DFT results

Fe4Ti4Si7 [I4/mmm, No. 139] | DFT-PBE | conventional cell volume 780.0 Å³ | number of atoms in the cell 60 | volume per atom 13.00 Å³
Ti2RuMoN4 [P-6m2] | PET-OMAD-S (machine-learned potential) | conventional cell volume (Z = 1) 76.91 Å³
ordered Cd0.5Zn0.5Se0.5Te0.5 [R3m, No. 160] | DFT (r2SCAN) | conventional cell volume (hexagonal axes) 344.4 Å³ | number of atoms in the cell 12 | volume per atom 28.70 Å³
Ba3Mg5ZnSb6 [P31m] | DFT-PBEsol | conventional cell volume (Z = 1) 465.7 Å³
PbCdO2 [P4/mmm, No. 123] | rVV10 | conventional cell volume (4 atoms) 64.50 Å³
In2BP3 [I-4m2, No. 119] | PET-OMat-S (machine-learned potential) | conventional cell volume (12 atoms) 248.2 Å³
Ti2Ta4VCr11 [P-3m1] | DFT (r2SCAN) | conventional cell volume 245.0 Å³ | number of formula units Z 1
Hf3Te4 [P63/m, No. 176] | r2SCAN+rVV10 | conventional cell volume (14 atoms) 402.5 Å³